| Compound | Space group | Functional | Result |
|---|---|---|---|
| Sb2O3 | Cmcm | r2SCAN | unit cell volume (Z = 4) 407.8 Å³ |
| LiTaTe₂ | P6₃/mmc | SCAN0 | unit cell volume 175.9 Å³; number of atoms in the cell 8 |
| MgTi₄O₈ | F-43m | r2SCAN | volume of the unit cell 598.5 Å³; number of atoms in the cell 52 |
| BaPO₃ | Fm-3m | SevenNet-l3i5 (machine-learned potential) | unit cell volume (Z = 8) 492.6 Å³; volume per atom 12.31 Å³ |
| MnIn₂Cl₄ | I4/mmm | r2SCAN+U+rVV10 | volume of the conventional unit cell 385.0 Å³; number of formula units Z 2 |
| Nb₅CoSi₂ | P-4m2 | optB86b-vdW | volume of the unit cell (Z = 1) 124.2 Å³ |
| Zr₇NbPd₂ | Amm2 | PBEsol | cell volume (20 atoms) 396.3 Å³ |
| CsLaSi₄ | P-3m1 | r2SCAN | cell volume V (Z = 1) 154.3 Å³ |
| Zr₃Al₃C₅ | P6₃/mmc | PET-OMat-S (machine-learned potential) | unit cell volume (Z = 2) 270.3 Å³ |
| SiGeO₄ | Pmn2₁ | MACE-MPA-0+D3(BJ) (machine-learned potential) | unit-cell volume 104.8 Å³; number of atoms in the cell 12 |
| Sr2LuNbO6 | P21/c | r2SCAN | volume of the conventional unit cell 275.4 Å³; number of atoms in the cell 20 |
| BiTaS₄ | P2/m | HSE06+D3(BJ) | unit cell volume (Z = 1) 131.9 Å³ |
| Ni₂CuSn | Ama2 | PBE | volume of the unit cell (16 atoms) 217.6 Å³; volume per atom 13.60 Å³ |
| SrCuSb | P63/mmc | r2SCAN | unit-cell volume 157.0 Å³; number of formula units Z 2; volume per atom 26.16 Å³ |
| bulk Janus 3R-MoSSe | - | PBE+D3(BJ) | volume of the unit cell (hexagonal axes) 164.9 Å³; number of formula units Z 3 |
| MnIn₂₄As₇Te₂₄ | P1 | r2SCAN+rVV10 | cell volume V 1864 Å³; number of formula units Z 1; volume per atom 33.29 Å³ |
| SnV₂O₇ | Pa-3 | r2SCAN | conventional cell volume (Z = 4) 674.8 Å³; volume per atom 16.87 Å³ |
| bismuth manganite (BiMnO₃) | C2/c | revPBE | unit-cell volume (40 atoms) 514.8 Å³ |
| Zn₃CdTe₄ | P6₃mc | bond-order (force field) | unit cell volume 463.3 Å³; number of formula units Z 2 |
| Pb₂AlNbO₆ | P4/mmm | LDA | unit cell volume (Z = 1) 118.6 Å³; volume per atom 11.86 Å³ |
| Cd₅S₄Se | R3m | r2SCAN | conventional cell volume (hexagonal axes, 30 atoms) 781.4 Å³ |
| Zn2GeSiN4 | I-4 | HSE06 | cell volume V 172.3 Å³; number of formula units Z 2 |
| SrCoF₄ | Ama2 | r2SCAN+U | unit cell volume (24 atoms) 341.0 Å³ |
| SrCaMgSi₇ | P-4m2 | PBEsol | volume of the unit cell (20 atoms) 391.4 Å³; volume per atom 19.57 Å³ |